Calculated properties

| Crystal | Symmetry | Case | Method | Remark | Result |
|---|---|---|---|---|---|
| Ag1 O8 Sr1 W2 | P1̄ | - | r²SCAN | - | shear modulus 36.3 GPa; Young's modulus 92.8 GPa; Poisson ratio 0.28; density 6.84 g/cm³; hydrostatic bulk modulus 52.2 GPa; universal anisotropy index 3.4 |
| Cu1 F3 | P6₃22 | under biaxial strain of -3% in the (101̄0) plane, other dimensions fixed | optB86b-vdW | - | calculated band gap 0.00 eV |
| Mn1 Ni1 Ru1 Zn1 | P4mm | - | r²SCAN | - | states at the Fermi level per eV per atom of its element (Mn 3d) 0.48; states at the Fermi level per eV per atom of its element (Ni 3d) 0.43; states at the Fermi level per eV per atom of its element (Ru 4d) 1.25; states at the Fermi level per eV per atom of its element (Zn 3d) 0.017 |
| BeSe₀.₆₃₁Te₀.₃₆₉ | F4̄3m | randomly mixed alloy | r²SCAN | - | mean nearest neighbour distances (Be–Te) 2.41 Å; mean nearest neighbour distances (Be–Se) 2.27 Å |
| tetragonal scheelite BiVO₄ | - | native vanadium interstitial | DD-RSH-CAM | - | transition level above valence band (+4/+3) 1.48 eV; transition level below conduction band (+4/+3) 2.42 eV; transition level above valence band (+3/+2) 1.58 eV; transition level below conduction band (+3/+2) 2.32 eV |
| Ag3 F2 | C2/m | - | r2SCAN+rVV10 | - | density 7.65 g/cm³; energy above competing phases 21 meV/atom; cohesive energy 3.22 eV/atom |
| Ba4CoCuSi6 | Fmm2 | - | PBEsol+DMFT | - | largest lasting moment of a d shell in the paramagnet 0.507 μB; largest instantaneous moment of a d shell 1.430 μB; mass enhancement of the quasiparticles 1.312 |
| La3 O3 Sb1 | C2/m | - | r²SCAN | - | mean Bader basin volume (La) 21.2 Å³; mean Bader basin volume (Sb) 44.0 Å³; mean Bader basin volume (O) 16.0 Å³ |
| O32 S8 Te7 W1 | P1 | - | HSE | - | calculated least direct gap 2.95 eV |
| F6 K2 Li1 Zn1 | Fm3̄m | - | r²SCAN | - | plasma frequency 1.04 eV; rms Fermi velocity 1.03 ×10⁵ m/s; resistivity times mean free path 51.8 ×10⁻¹⁶ Ω m²; spin polarisation of current -100 % |
| Al1 Ni1 Zn1 Zr1 | P3̄m1 | - | r²SCAN | - | resistivity from phonons at 300 K (in the basal plane) 56.63 μΩ cm; resistivity from phonons at 300 K (along c) 62.94 μΩ cm; electron-phonon coupling constant λ 0.386; electrons' mean free path at 300 K 5.445 nm |
| Th2RuSe | R-3m | - | r2SCAN+rVV10 | - | absorption of a small sphere in water (400 to 700 nm) 11 μm²/μm³; absorption of a small sphere in water (700 to 1350 nm) 6.3 μm²/μm³ |
| C5 S7 Sc12 | P2/m | - | r²SCAN | - | net moment 0.00 μB per atom |
| Hf1 O1 S1 | P2₁3 | S antisite on the O site (S_O) | HSE | further charges may be stable | transition level above valence band (+4/+2) 0.46 eV; transition level below conduction band (+4/+2) 3.56 eV; transition level above valence band (+2/0) 0.81 eV; transition level below conduction band (+2/0) 3.20 eV |
| Al2 Si2 Sr3 | Immm | - | r²SCAN | - | interband ε2 (0.5 eV) 5.1; interband ε2 (0.75 eV) 6.2; interband ε2 (1 eV) 9.2; interband ε2 (1.25 eV) 9.1; interband ε2 (1.5 eV) 8.1; interband ε2 (2 eV) 12 |
| Ag1 Ca3 In12 | P4/mmm | - | r²SCAN | metallic, and in good metals electrons carry most of the heat | bulk over shear modulus 2.39; longitudinal sound speed 3.19 km/s; transverse sound speed 1.65 km/s; mean sound speed 1.85 km/s; Debye temperature 188 K; minimum lattice thermal conductivity 0.42 W/(m K) |